Calculated properties

r2SCAN+rVV10 run on Sn5TeSe5 in C2/m finished: states at the Fermi level per eV per atom of its element (Sn 5s) = 0.24, states at the Fermi level per eV per atom of its element (Sn 5p) = 0.13, states at the Fermi level per eV per atom of its element (Te 5s) = 0.018, states at the Fermi level per eV per atom of its element (Te 5p) = 0.55, states at the Fermi level per eV per atom of its element (Se 4p) = 0.40
DFT (r2SCAN) run on Ba6RhPtAg2 in No. 14 finished: states at the Fermi level per eV per atom of its element (Ba 5d) = 0.73, states at the Fermi level per eV per atom of its element (Rh 4d) = 0.14, states at the Fermi level per eV per atom of its element (Pt 5d) = 0.077, states at the Fermi level per eV per atom of its element (Ag 4d) = 0.017
DFT (r2SCAN) run on Sr2PtAu3Sn4 in No. 115 finished: states at the Fermi level per eV per atom of its element (Sr 4d) = 0.42, states at the Fermi level per eV per atom of its element (Pt 5d) = 0.38, states at the Fermi level per eV per atom of its element (Au 5d) = 0.11, states at the Fermi level per eV per atom of its element (Sn 5s) = 0.084, states at the Fermi level per eV per atom of its element (Sn 5p) = 0.50
DFT (r2SCAN) run on ordered Pd3Sn0.75Si0.25 in No. 123 finished: states at the Fermi level per eV per atom of its element (Pd 4d) = 0.27, states at the Fermi level per eV per atom of its element (Sn 5s) = 0.038, states at the Fermi level per eV per atom of its element (Sn 5p) = 0.049, states at the Fermi level per eV per atom of its element (Si 3p) = 0.046